Calculated properties

r²SCAN+rVV10 and r²SCAN run on SnO (#29) finished: C11 = 55.6 GPa, C12 = 4.9 GPa, C13 = 2.4 GPa, C22 = 31.9 GPa, C23 = 14.4 GPa, C33 = 49.9 GPa
r²SCAN with HSE06 band edges run on half-Heusler TiCoSb (#216), Ge-on-Sb substitution (GeSb), in the growth limit that most favours this defect finished: defect formation energy at the valence band maximum (q = 0) = 0.76 eV, defect formation energy at the valence band maximum (q = -1) = 0.79 eV